First-principles data

At the r2SCAN+U level, RbCr3O5 (space group C2/m) shows a saturation magnetization of 0.33 T.
According to r2SCAN+U, Mn2ScO6 (space group P-31m) has a saturation magnetization of 0.63 T and a DOS spin polarization at E$_F$ of 100 %.
According to r2SCAN+U, MnSnO$_4$ (space group I$\bar{4}$m2, no. 119) has a saturation magnetization of 0.48 T.
According to DFT (r2SCAN), CuB2S4O16 (space group P-1, #2) has a saturation magnetization of 0.042 T.
At the DFT (r2SCAN) level, Fe$_8$Co$_2$Zn (space group C2/m, no. 12) shows a saturation magnetization of 2.25 T and a DOS spin polarization at E$_F$ of -33 %.
According to DFT (r2SCAN), Fe3Cu (space group Cmmm) has a saturation magnetization of 2.01 T and a DOS spin polarization at E$_F$ of -39 %.
According to DFT (r2SCAN), Zr$_3$Fe$_5$Co$_3$Al (space group R3m, no. 160) has a saturation magnetization of 0.91 T and a DOS spin polarization at E$_F$ of -23 %.
According to DFT (r2SCAN), CoTi$_6$N$_4$ (space group Cmcm, no. 63) has a saturation magnetization of 0.052 T and a DOS spin polarization at E$_F$ of 5 %.
According to DFT (r2SCAN), La2Rh3PdAs4 (space group P-4m2) has a saturation magnetization of 0.013 T and a DOS spin polarization at E$_F$ of -3 %.
At the DFT (r2SCAN) level, TiCoNiGe (space group I-4m2) shows a saturation magnetization of 0.29 T and a DOS spin polarization at E$_F$ of -35 %.
According to r2SCAN+U+rVV10, MoHC$_2$O$_3$Cl$_6$ (space group P$\bar{1}$, no. 2) has a saturation magnetization of 0.046 T.
According to DFT (r2SCAN), Pt$_2$NiAl (space group I4/mmm, no. 139) has a saturation magnetization of 0.21 T and a DOS spin polarization at E$_F$ of -56 %.
According to r2SCAN+rVV10, Nb3WS8 (space group R3m) has a saturation magnetization of 0.12 T and a DOS spin polarization at E$_F$ of -73 %.
At the DFT (r2SCAN) level, Sr$_2$CaTaO$_6$ (space group C2/m, no. 12) shows a saturation magnetization of 0.081 T and a DOS spin polarization at E$_F$ of -100 %.
At the DFT (r2SCAN) level, Ac$_2$Ir$_2$O$_7$ (space group Fd$\bar{3}$m, no. 227) (remark: the magnetic order is undecided) shows a saturation magnetization of 0.00 T, a Fermi-level spin polarization magnitude of 0.00 % and a min(E$_{non}$-FM) − E$_{FM}$ of -2 meV per magnetic atom.
According to r2SCAN+U+rVV10, MnSbF$_2$ (space group R$\bar{3}$m, no. 166) has a saturation magnetization of 0.73 T and a DOS spin polarization at E$_F$ of -2 %.